IrSnTa (P42/mmc, no. 131) | r2SCAN | unit cell volume: 714.6 Å³ | number of formula units Z: 12